formula & symmetry & method & result \\
\hline
tetragonal Tl$_{5}$Mg$_{4}$Rb & P4/mmm & r2SCAN & L* value 88; colour parameter a* 11; b* value 9; chroma in the CIE L*a*b* colour space 14 \\
rhombohedral Sr$_{3}$BaCs$_{4}$As$_{4}$O$_{12}$ & R3 & r2SCAN & density ρ 4.26 g/cm^3; energy relative to the most stable decomposition products 27 meV per atom; cohesive energy (E$_{coh}$) 4.48 eV/atom \\
orthorhombic MgLuKTe$_{3}$ & Cmcm & r2SCAN+rVV10 & electric field gradient V$_{zz}$ at K -0.166 ×10²¹ V/m²; EFG asymmetry parameter η at the K site 0.29; absolute value of the nuclear quadrupole coupling constant of potassium 0.242 MHz; highest NQR transition frequency for K 0.123 MHz; electric field gradient V$_{zz}$ at Lu 9.82 ×10²¹ V/m²; EFG asymmetry parameter η at the Lu site 0.05 \\
P2$_{1}$/m PbTi$_{3}$O$_{7}$(001) on a F-43m BAs(111)A substrate, lattice match 2 & - & r2SCAN+rVV10 with HSE06 band edges & E$_{v}$(PbTi$_{3}$O$_{7}$) - E$_{v}$(BAs) -2.05 eV; E$_{c}$(PbTi$_{3}$O$_{7}$) - E$_{c}$(BAs) -0.513 eV \\
cubic Al$_{10}$Cr & Fd-3m & r2SCAN & compression modulus 90 GPa \\
RbFe2Te3 & Cmcm & r2SCAN+rVV10 & compression modulus 20 GPa \\
tetragonal Cu$_{2}$KCs$_{2}$Br$_{7}$ & I4/mmm & r2SCAN+rVV10 & minimum copper–bromine bond distance d$_{min}$ 2.52 Å; minimum potassium–bromine bond distance d$_{min}$ 3.50 Å; minimum cesium–bromine bond distance d$_{min}$ 3.61 Å \\
tetragonal MgScY$_{2}$ & P4/mmm & r2SCAN & average Bader volume of Y 25.2 Å³; average Bader volume of Sc 33.4 Å³; average Bader volume of Mg 30.6 Å³ \\